Computed values

| crystal | symmetry | functional | result |
|---|---|---|---|
| ScZnTl | P6₃/mmc | r2SCAN+D3(BJ)-ATM | unit cell volume 119.6 Å³; number of formula units Z 2 |
| orthorhombic potassium niobium oxide | - | hybrid DFT (HSE06) | unit cell volume 129.5 Å³; number of formula units Z 2 |
| Sr₂GeSiN₄ | I-4 | DFT-PBEsol | unit cell volume 217.0 Å³; number of atoms in the cell 16 |
| Sn₅Ge₃ | P-43m | GFN1-xTB (tight binding) | unit cell volume 236.8 Å³; number of atoms in the cell 8; volume per atom 29.60 Å³ |